[r2SCAN] Hg4FeSe5 in Cm: volumetric mass density = 7.40 g cm⁻³, formation energy with respect to competing phases = 50 meV per atom, cohesive energy E_c = 2.16 eV atom⁻¹, N(E_F) = 0.04 per eV per atom
[PBE+D3(BJ)] HfReS2Se2 in P-6m2, -2.4% (0001) biaxial strain: DOS near E_F (about ±0.2 eV) = 0.532 states/eV per atom